Simulation summary

Crystal  Space group  Method  Total spin moment [μB per formula unit]
Na2UPuS4  P2/m  DFT-r2SCAN  8.0
full-Heusler AlCo2Fe  -  DFT-r2SCAN  5.02